{"formula": "TmZnSn", "sg": "P63/mmc", "case": "on the lattice of TmZnAl", "xc": "PBEsol", "mean NN distance [Å]": 2.759, "mean Sn-site bond distance (CN = 3) [Å]": 2.589}
{"formula": "emplectite BiCuS₂", "case": "Cuᵢ", "xc": "r²SCAN+rVV10 with HSE06 band edges", "(1+/0) donor level above the valence band [eV]": 1.28, "donor ionization energy (1+/0) [eV]": 0.01}
{"formula": "chalcopyrite LiInS₂", "xc": "r2SCAN", "mass density [g/cm3]": 3.380, "mean NN distance [Å]": 2.448, "a [Å]": 5.704, "unit-cell parameter c [Å]": 11.23, "mean In-site bond distance (CN = 4) [Å]": 2.474, "lab value": "LiInS2 (Pna21): density 3.44 g/cm³ (single crystal, annealed, rose-coloured)"}
{"formula": "Ga₂AlN₃", "sg": "C222", "xc": "PBEsol", "relative energy vs. C2221 ordering [meV/atom]": 0.514}
{"formula": "Zr₃TiO₈", "sg": "P4̄3m", "case": "biaxial ε∥ = -1.2%, (001) plane", "xc": "HSE06", "remark": "doubtful", "me* [m_0]": 2.01}
{"formula": "Ta2W3Ge2Si8", "sg": "P4/nmm", "xc": "r²SCAN+rVV10", "ΔHf [eV per atom]": -0.31}
{"formula": "Nd₇AsBr₁₂", "sg": "R3̄", "xc": "r²SCAN+rVV10", "(ρλ)_max (worst transport axis) [×10⁻¹⁶ Ω m²]": 439}
{"formula": "SiH₄", "sg": "C2/c", "case": "under 8 GPa pressure", "xc": "SCAN", "calculated direct gap Eg,dir [eV]": 5.459}
{"formula": "Cs(NO₃)₂", "sg": "C2/c", "xc": "HSE06", "largest sphere-integrated O moment magnitude [μB]": 0.14}
{"formula": "MgZnTe₂", "sg": "P3m1", "xc": "r²SCAN+rVV10", "energy above the hull (EAH) [meV/atom]": 27, "cohesive energy per atom [eV per atom]": 2.88, "mass density [g/cm3]": 4.66, "ΔEf with SOC [eV per atom]": -0.745}
{"formula": "chalcopyrite InGaP₂", "xc": "HSE06", "remark": "doubtful: it includes the strain energy of another functional's geometry", "ΔHf [eV per atom]": -0.41}
{"formula": "fluorite-type NbH₂", "xc": "r2SCAN", "elastic modulus c11 [GPa]": 284, "elastic modulus c12 [GPa]": 139, "elastic modulus c44 [GPa]": 89.5}
{"formula": "Cm₆OsO₁₂", "sg": "R3̄", "xc": "HSE06", "calculated Eg^dir [eV]": 0.10}
{"formula": "C₂₈H₁₆Cu₂F₈N₂O₁₀", "sg": "P1̄", "xc": "HSE06", "largest sphere-integrated Cu moment magnitude [μB]": 0.75}
{"formula": "Ti₅NbSn₂", "sg": "I4/mmm", "xc": "r2SCAN", "Ti 3d PDOS per atom integrated over occupied states": 2.9, "centroid of the occupied Ti 3d PDOS (EF = 0) [eV]": -1.33, "Nb 4d PDOS per atom integrated over occupied states": 4.6, "centroid of the occupied Nb 4d PDOS (EF = 0) [eV]": -1.47, "Sn 5s PDOS per atom integrated over occupied states": 1.3, "centroid of the occupied Sn 5s PDOS (EF = 0) [eV]": -8.35}
{"formula": "M'-type DyTaO₄", "case": "T = 600 K", "xc": "r2SCAN", "lattice thermal conductivity κL in the a direction [W/(m K)]": 4.1, "b-direction phonon thermal conductivity kph [W/(m K)]": 2.8, "lattice thermal conductivity along the c axis [W/(m K)]": 4.1}
{"formula": "NbS", "sg": "P6̄m2", "case": "T = 600 K", "xc": "r2SCAN", "3rd-order/2nd-order force ratio in percent for thermal displacements with classical statistics": 20, "percent of heat-carrying phonon scattering due to four-phonon processes": 10, "wave-like tunneling share of κL in percent": 1}
{"formula": "SrFeSbO₅", "sg": "C2/c", "xc": "r²SCAN+U", "remark": "without LO-TO splitting", "highest phonon wavenumber at q = 0 (without LO–TO splitting) [cm⁻¹]": 814}
{"formula": "Zr4Pt", "sg": "I4/mmm", "xc": "r2SCAN", "reflectance at 450 nm [%]": 56, "reflectance at 550 nm [%]": 57, "reflectance at 633 nm [%]": 61, "reflectance at 650 nm [%]": 62}
{"formula": "Ta₄MnFe₃", "sg": "P4/mmm", "xc": "r2SCAN", "magnetic moment per atom [μB/atom]": 0.36}
{"formula": "Cd₂ZnO₃(010) surface", "sg": "Imm2", "case": "Cd termination above O", "xc": "r2SCAN", "surface formation energy [J/m^2]": 1.02}
{"formula": "Bi₄Cu₄S₉", "sg": "Pnma", "case": "Se_{S}, 4c site (0.03, 0.25, 0.88), most favorable growth conditions for this defect", "xc": "r²SCAN with HSE06 band edges", "E_form (EF at midgap) [eV]": 0.07}
{"formula": "Mg₆LaSc", "sg": "P4/mmm", "xc": "M06-SX", "DOS near EF (about ±0.2 eV) [states/eV per atom]": 0.377}
{"formula": "L21 TiCo₂Ge", "case": "biaxial ε∥ = -1%, (110) plane", "xc": "LDA", "remark": "doubtful", "E_strain [meV/atom]": 2.680, "average in-plane stress (tensile positive) [GPa]": -3.600}
{"formula": "Sc₂Ti₂O₇/4H-SiC", "xc": "r²SCAN with hybrid band edges", "remark": "a learned potential made the glass", "valence band offset (hole barrier) [eV]": 2.15}
{"formula": "Ba₂Mg(BO₃)₂", "sg": "R3̄m", "case": "V_{B}", "xc": "r²SCAN with HSE06 band edges", "remark": "further charges may be stable", "zero-phonon line energy E_ZPL for capture of an electron by the defect with charge -2 [eV]": 3.91, "Franck–Condon shift for electron capture at charge -2 [eV]": 1.00, "mean energy of the phonons coupled to electron capture by a center of charge -2 [meV]": 49, "lower bound to the Huang-Rhys S factor for electron capture at a centre in charge state -2": 20.2, "classical electron capture barrier ΔEb (initial charge -2) [eV]": 2.13, "peak photon energy emitted if electron capture by the -2 charge state is radiative [eV]": 2.91}
{"formula": "modderite (CoAs)", "xc": "r2SCAN", "average spin moment per Co atom including induced moments [μB]": 0.34}
{"formula": "Y8O3N3", "sg": "C222", "xc": "MACE-MPA-0 (machine-learned potential)", "ΔHf [eV per atom]": -2.01}
{"formula": "CuAsSe₄", "sg": "C2/m", "xc": "MGGAC", "DOS near EF (about ±0.2 eV) [states/eV per atom]": 0.502}
{"formula": "C₁₈H₂₀Cl₆N₂Si₂", "sg": "P1̄", "xc": "r²SCAN+rVV10", "main component Vzz of the EFG tensor at N [×10²¹ V/m²]": -9.36, "EFG asymmetry parameter η at the N site": 0.36, "N quadrupolar coupling constant CQ (absolute value) [MHz]": 4.63, "highest nuclear quadrupole resonance frequency of nitrogen [MHz]": 3.88, "main component Vzz of the EFG tensor at Si [×10²¹ V/m²]": -3.50, "EFG asymmetry parameter η at the Si site": 0.49}
{"formula": "BaAgScTe3", "sg": "P21/m", "xc": "HSE06", "calculated bandgap energy [eV]": 0.97}
{"formula": "cubic Na3PSe4", "sg": "I-43m", "case": "Te substituting for Se, 1 in 16", "xc": "HSE06", "calculated largest eigenvalue gap in the neighborhood of the Fermi level [eV]": 2.020, "calculated energy separation between the highest filled and lowest empty states [eV]": 2.020}